Calculated properties

r2SCAN run on Pd12SnBi3 intermetallic (space group P4/mmm) finished: Drude plasma frequency = 3.58 eV, rms band velocity at the Fermi level = 3.37 ×10⁵ m/s, bulk resistivity × electron mean free path = 15.2 ×10⁻¹⁶ Ω m², ωp,min = 3.09 eV, largest intraband plasma frequency = 3.80 eV, ρλ along the most favorable axis = 13.2 ×10⁻¹⁶ Ω m²
r2SCAN run on yttrium copper phosphide (YCuP2) (space group P4/nmm) finished: Drude plasma frequency = 5.26 eV, rms band velocity at the Fermi level = 9.86 ×10⁵ m/s, bulk resistivity × electron mean free path = 19.3 ×10⁻¹⁶ Ω m², ωp,min = 1.20 eV, largest intraband plasma frequency = 6.38 eV, ρλ along the most favorable axis = 13.1 ×10⁻¹⁶ Ω m²
r2SCAN run on CuAg4 intermetallic (space group P4/nmm) finished: Drude plasma frequency = 8.48 eV, rms band velocity at the Fermi level = 12.9 ×10⁵ m/s, bulk resistivity × electron mean free path = 9.10 ×10⁻¹⁶ Ω m², ωp,min = 8.42 eV, largest intraband plasma frequency = 8.59 eV, ρλ along the most favorable axis = 8.97 ×10⁻¹⁶ Ω m²
r2SCAN run on TaNb12Pt3 intermetallic (space group Pmmm) finished: Drude plasma frequency = 2.49 eV, rms band velocity at the Fermi level = 2.10 ×10⁵ m/s, bulk resistivity × electron mean free path = 18.7 ×10⁻¹⁶ Ω m², ωp,min = 2.09 eV, largest intraband plasma frequency = 2.85 eV, ρλ along the most favorable axis = 15.1 ×10⁻¹⁶ Ω m²
r2SCAN run on scandium zirconium copper telluride (Sc3Zr3CuTe2) (space group P-62m) finished: Drude plasma frequency = 2.52 eV, rms band velocity at the Fermi level = 2.38 ×10⁵ m/s, bulk resistivity × electron mean free path = 20.2 ×10⁻¹⁶ Ω m², ωp,min = 1.90 eV, largest intraband plasma frequency = 3.44 eV, ρλ along the most favorable axis = 11.0 ×10⁻¹⁶ Ω m²
r2SCAN run on EuRh(PO4)2 (space group C2/m) finished: Drude plasma frequency = 0.70 eV, rms band velocity at the Fermi level = 0.58 ×10⁵ m/s, bulk resistivity × electron mean free path = 76.5 ×10⁻¹⁶ Ω m², ωp,min = 0.06 eV, largest intraband plasma frequency = 0.87 eV, ρλ along the most favorable axis = 44.0 ×10⁻¹⁶ Ω m²
r2SCAN run on BaSr5In6 intermetallic (space group Cmmm) finished: Drude plasma frequency = 4.54 eV, rms band velocity at the Fermi level = 7.45 ×10⁵ m/s, bulk resistivity × electron mean free path = 18.7 ×10⁻¹⁶ Ω m², ωp,min = 3.61 eV, largest intraband plasma frequency = 5.02 eV, ρλ along the most favorable axis = 15.4 ×10⁻¹⁶ Ω m²
r2SCAN run on Zr6ZnSn (space group Pm-3) finished: Drude plasma frequency = 3.37 eV, rms band velocity at the Fermi level = 3.04 ×10⁵ m/s, bulk resistivity × electron mean free path = 14.6 ×10⁻¹⁶ Ω m²
r2SCAN run on CaLa2Al (space group P4/mmm) finished: Drude plasma frequency = 2.06 eV, rms band velocity at the Fermi level = 2.55 ×10⁵ m/s, bulk resistivity × electron mean free path = 33.2 ×10⁻¹⁶ Ω m², ωp,min = 1.73 eV, largest intraband plasma frequency = 2.20 eV, ρλ along the most favorable axis = 30.1 ×10⁻¹⁶ Ω m²
r2SCAN run on Ti2Co4Al3 intermetallic (space group P-3m1) finished: Drude plasma frequency = 2.79 eV, rms band velocity at the Fermi level = 2.87 ×10⁵ m/s, bulk resistivity × electron mean free path = 19.7 ×10⁻¹⁶ Ω m², ωp,min = 2.63 eV, largest intraband plasma frequency = 2.86 eV, ρλ along the most favorable axis = 18.7 ×10⁻¹⁶ Ω m²
r2SCAN run on La3Co2Ni4 intermetallic (space group C2/m) finished: Drude plasma frequency = 1.86 eV, rms band velocity at the Fermi level = 2.32 ×10⁵ m/s, bulk resistivity × electron mean free path = 35.8 ×10⁻¹⁶ Ω m², ωp,min = 1.08 eV, largest intraband plasma frequency = 2.23 eV, ρλ along the most favorable axis = 24.7 ×10⁻¹⁶ Ω m²
r2SCAN run on SnSc2C MAX phase finished: Drude plasma frequency = 4.67 eV, rms band velocity at the Fermi level = 5.67 ×10⁵ m/s, bulk resistivity × electron mean free path = 18.5 ×10⁻¹⁶ Ω m², ωp,min = 1.43 eV, largest intraband plasma frequency = 5.63 eV, ρλ along the most favorable axis = 13.0 ×10⁻¹⁶ Ω m²
r2SCAN run on Mg2Pt3Al2 intermetallic (space group R-3m) finished: Drude plasma frequency = 5.37 eV, rms band velocity at the Fermi level = 9.44 ×10⁵ m/s, bulk resistivity × electron mean free path = 16.7 ×10⁻¹⁶ Ω m², ωp,min = 1.85 eV, largest intraband plasma frequency = 6.45 eV, ρλ along the most favorable axis = 11.7 ×10⁻¹⁶ Ω m²
r2SCAN run on lanthanum iridium silicide (LaIr2Si) (space group I4_1/amd) finished: Drude plasma frequency = 2.17 eV, rms band velocity at the Fermi level = 3.13 ×10⁵ m/s, bulk resistivity × electron mean free path = 34.5 ×10⁻¹⁶ Ω m², ωp,min = 1.87 eV, largest intraband plasma frequency = 2.30 eV, ρλ along the most favorable axis = 30.6 ×10⁻¹⁶ Ω m²
r2SCAN run on La2Zn5Ga3 (space group Ibam) finished: Drude plasma frequency = 4.26 eV, rms band velocity at the Fermi level = 6.66 ×10⁵ m/s, bulk resistivity × electron mean free path = 19.5 ×10⁻¹⁶ Ω m², ωp,min = 4.14 eV, largest intraband plasma frequency = 4.42 eV, ρλ along the most favorable axis = 18.8 ×10⁻¹⁶ Ω m²
r2SCAN run on BaPt4In6 (space group P-6m2) finished: Drude plasma frequency = 4.76 eV, rms band velocity at the Fermi level = 7.36 ×10⁵ m/s, bulk resistivity × electron mean free path = 17.2 ×10⁻¹⁶ Ω m², ωp,min = 3.51 eV, largest intraband plasma frequency = 6.57 eV, ρλ along the most favorable axis = 9.73 ×10⁻¹⁶ Ω m²
r2SCAN run on CaCu4Ga intermetallic (space group Cmmm) finished: Drude plasma frequency = 6.88 eV, rms band velocity at the Fermi level = 8.37 ×10⁵ m/s, bulk resistivity × electron mean free path = 9.37 ×10⁻¹⁶ Ω m², ωp,min = 5.41 eV, largest intraband plasma frequency = 7.64 eV, ρλ along the most favorable axis = 7.60 ×10⁻¹⁶ Ω m²
r2SCAN run on Sc2PtZn16 intermetallic (space group R3m) finished: Drude plasma frequency = 3.44 eV, rms band velocity at the Fermi level = 4.41 ×10⁵ m/s, bulk resistivity × electron mean free path = 20.3 ×10⁻¹⁶ Ω m², ωp,min = 3.22 eV, largest intraband plasma frequency = 3.85 eV, ρλ along the most favorable axis = 16.4 ×10⁻¹⁶ Ω m²
r2SCAN run on Pd4Ga3 (space group R-3) finished: Drude plasma frequency = 3.95 eV, rms band velocity at the Fermi level = 5.33 ×10⁵ m/s, bulk resistivity × electron mean free path = 18.3 ×10⁻¹⁶ Ω m², ωp,min = 3.60 eV, largest intraband plasma frequency = 4.11 eV, ρλ along the most favorable axis = 17.3 ×10⁻¹⁶ Ω m²
r2SCAN run on Sr2Pd4InSn intermetallic (space group P-3m1) finished: Drude plasma frequency = 5.57 eV, rms band velocity at the Fermi level = 7.81 ×10⁵ m/s, bulk resistivity × electron mean free path = 13.0 ×10⁻¹⁶ Ω m², ωp,min = 2.63 eV, largest intraband plasma frequency = 6.57 eV, ρλ along the most favorable axis = 9.70 ×10⁻¹⁶ Ω m²
r2SCAN run on palladium indium arsenide (Pd3In2As) (space group Cmcm) finished: Drude plasma frequency = 4.40 eV, rms band velocity at the Fermi level = 5.40 ×10⁵ m/s, bulk resistivity × electron mean free path = 15.8 ×10⁻¹⁶ Ω m², ωp,min = 4.21 eV, largest intraband plasma frequency = 4.50 eV, ρλ along the most favorable axis = 15.4 ×10⁻¹⁶ Ω m²
r2SCAN run on yttrium iridium copper silicide (Y2Ir3CuSi4) (space group P-4m2) finished: Drude plasma frequency = 4.38 eV, rms band velocity at the Fermi level = 5.28 ×10⁵ m/s, bulk resistivity × electron mean free path = 14.4 ×10⁻¹⁶ Ω m², ωp,min = 2.59 eV, largest intraband plasma frequency = 5.04 eV, ρλ along the most favorable axis = 10.9 ×10⁻¹⁶ Ω m²
r2SCAN run on ScCu2Zn9 intermetallic (space group I4_1/amd) finished: Drude plasma frequency = 4.17 eV, rms band velocity at the Fermi level = 6.36 ×10⁵ m/s, bulk resistivity × electron mean free path = 19.6 ×10⁻¹⁶ Ω m², ωp,min = 3.70 eV, largest intraband plasma frequency = 4.39 eV, ρλ along the most favorable axis = 17.9 ×10⁻¹⁶ Ω m²
r2SCAN run on barium tin germanide (Ba4SnGe) (space group C2/c) finished: Drude plasma frequency = 1.70 eV, rms band velocity at the Fermi level = 3.91 ×10⁵ m/s, bulk resistivity × electron mean free path = 77.8 ×10⁻¹⁶ Ω m², ωp,min = 0.75 eV, largest intraband plasma frequency = 2.64 eV, ρλ along the most favorable axis = 38.7 ×10⁻¹⁶ Ω m²